DFT results

Formula  Symmetry  Theory  Result
MgIrGe  P-62m  r²SCAN  unscreened free-carrier plasma energy ħω_p 4.65 eV; minimum unscreened plasma energy over polarizations 3.62 eV; lowest plasmon excitation energy 3.60 eV; spectral width of the transmission window above the plasmon 0.00 eV; absorptance averaged over the solar spectrum in the opaque limit 44 %; daylight transmittance of a 10 nm film 26 %
MgPd4ScSn2  R-3m  r²SCAN  unscreened free-carrier plasma energy ħω_p 5.46 eV; minimum unscreened plasma energy over polarizations 5.30 eV; lowest plasmon excitation energy 13.16 eV; absorptance averaged over the solar spectrum in the opaque limit 43 %; daylight transmittance of a 10 nm film 34 %; energy width ΔE of the hyperbolic window 0.00 eV